DFT results

At the r²SCAN+U level, Np₃CaRb₂O₁₂ (C2/m) shows a magnetic moment of 1.00 μB per formula unit. At the r²SCAN+rVV10 level, LuGeSe₃ (R3̄) shows a magnetic moment of 0.00 μB per formula unit.